Computed values

* KNaSO₄ [P3̄m1], conduction electrons: r2SCAN+SOC thermopower at 900 K for a doping level of 1e+18 cm⁻³ -556 μV/K, thermopower at 900 K for a doping level of 1e+19 cm⁻³ -360 μV/K, thermopower at 900 K for a doping level of 1e+20 cm⁻³ -174 μV/K
* Ag₂TeF₆ [P4₂/mnm], conduction electrons: HSE06+SOC thermopower at 900 K for a doping level of 1e+18 cm⁻³ -779 μV/K, thermopower at 900 K for a doping level of 1e+19 cm⁻³ -581 μV/K, thermopower at 900 K for a doping level of 1e+20 cm⁻³ -382 μV/K, thermopower at 900 K for a doping level of 1e+21 cm⁻³ -183 μV/K